{"formula": "(0 0 1) Rh2Sn surface", "sg": "Pnma, No. 62", "case": "Rh termination above Sn", "xc": "DFT-r2SCAN", "electron work function [eV]": 4.58}
{"formula": "(1 0 1) ZrMoN2 surface", "sg": "Pnma, No. 62", "xc": "DFT-r2SCAN", "electron work function [eV]": 3.51}
{"formula": "(0 0 1) Au2Ag surface", "sg": "I4/mmm, No. 139", "case": "slab thickness = 6.1 Å", "xc": "optB86b-vdW", "remark": "doubtful", "electron work function [eV]": 5.20}
{"formula": "(1 0 0) Ca2Ag surface", "sg": "I4/mmm, No. 139", "case": "slab thickness = 5.5 Å", "xc": "HISS", "electron work function [eV]": 3.19}
{"formula": "Zr2GaC", "sg": "R3m", "case": "(11-20) surface, 6.6 Å film", "xc": "DFT-PBEsol", "electron work function [eV]": 2.77}
{"formula": "(1 0 0) bcc vanadium metal surface", "case": "V termination above V", "xc": "DFT-r2SCAN", "electron work function [eV]": 3.73, "measured": "V (Im-3m): work function = 4.28 eV"}
{"formula": "(-2 1 1) Na13Pb2 surface", "sg": "P-1, No. 2", "xc": "DFT-r2SCAN", "electron work function [eV]": 2.74}
{"formula": "(11-20) copper chromium disulfide surface", "sg": "R3m, No. 160", "case": "slab thickness = 6.9 Å", "xc": "DFT-PBEsol", "electron work function [eV]": 4.86}
{"formula": "(1 1 2) Pt5SiSb surface", "sg": "P4/mmm, No. 123", "xc": "DFT-r2SCAN", "electron work function [eV]": 5.19}
{"formula": "(0 0 1) Nd3Pt7Sb4 surface", "sg": "C2/m, No. 12", "case": "Pt termination above NdPt", "xc": "DFT-r2SCAN", "electron work function [eV]": 3.52}
{"formula": "(10-10) TiCrC surface", "sg": "P-62m, No. 189", "case": "Ti termination above C", "xc": "DFT-r2SCAN", "electron work function [eV]": 3.21}
{"formula": "Co2TiSi", "sg": "Pnma", "case": "(201) surface", "xc": "DFT-r2SCAN", "electron work function [eV]": 4.15}
{"formula": "(1 1 0) TbIr4B4 surface", "sg": "P4_2/n, No. 86", "case": "Ir termination above B", "xc": "DFT-r2SCAN", "electron work function [eV]": 4.54}
{"formula": "(0 1 3) Co2Rh surface", "sg": "Pnma, No. 62", "xc": "DFT-r2SCAN", "electron work function [eV]": 4.84}
{"formula": "Ti3CuSi3", "sg": "Cmcm", "case": "(001) surface", "xc": "DFT-r2SCAN", "electron work function [eV]": 4.24}
{"formula": "(1 1 0) rock-salt thorium monoarsenide surface", "case": "ThAs termination above ThAs", "xc": "r2SCAN+rVV10", "electron work function [eV]": 3.02}